Q: What does DFT (r2SCAN) give for the Ti-Ag-Zn compound TiAg3Zn4 [P4/mmm]?
A: The N_3d(E_F) of Ti in states/(eV·Ti atom) is 0.94, the N_4d(E_F) of Ag in states/(eV·Ag atom) is 0.035 and the N_3d(E_F) of Zn in states/(eV·Zn atom) is 0.008.

Q: What does DFT (r2SCAN) give for the Mg-Ir-Pd compound Mg2IrPd [P4/mmm]?
A: The N_5d(E_F) of Ir in states/(eV·Ir atom) is 0.42 and the N_4d(E_F) of Pd in states/(eV·Pd atom) is 0.097.

Q: What does r2SCAN+U+rVV10 give for Cu2InCl6 [C2/c]?
A: The N_3d(E_F) of Cu in states/(eV·Cu atom) is 0.29, the N_5s(E_F) of In in states/(eV·In atom) is 0.001, the N_5p(E_F) of In in states/(eV·In atom) is 0.001 and the N_3p(E_F) of Cl in states/(eV·Cl atom) is 0.048.

Q: What does DFT (r2SCAN) give for the Sr-Ni compound Sr5Ni2 [C2/c]?
A: The N_4d(E_F) of Sr in states/(eV·Sr atom) is 0.52 and the N_3d(E_F) of Ni in states/(eV·Ni atom) is 0.26.

Task: estimate the DFT (r2SCAN) result for Y12Fe6Bi [Im-3].
Answer: N_4d(E_F) of Y in states/(eV·Y atom) 0.88, N_3d(E_F) of Fe in states/(eV·Fe atom) 0.74, N_6s(E_F) of Bi in states/(eV·Bi atom) 0.024 and N_6p(E_F) of Bi in states/(eV·Bi atom) 0.23

Q: What does DFT (r2SCAN) give for the copper zirconium selenide Cu3ZrSe4 [Amm2]?
A: The N_3d(E_F) of Cu in states/(eV·Cu atom) is 0.46, the N_4d(E_F) of Zr in states/(eV·Zr atom) is 0.18 and the N_4p(E_F) of Se in states/(eV·Se atom) is 0.51.

Q: What does DFT (r2SCAN) give for the Pd-Ag-Au compound PdAg4Au4 [I4/mmm]?
A: The N_4d(E_F) of Pd in states/(eV·Pd atom) is 0.19, the N_4d(E_F) of Ag in states/(eV·Ag atom) is 0.044 and the N_5d(E_F) of Au in states/(eV·Au atom) is 0.071.

Task: estimate the r2SCAN+rVV10 result for the barium arsenide Ba4As [Cm].
Answer: N_5d(E_F) of Ba in states/(eV·Ba atom) 0.37, N_4s(E_F) of As in states/(eV·As atom) 0.007 and N_4p(E_F) of As in states/(eV·As atom) 0.11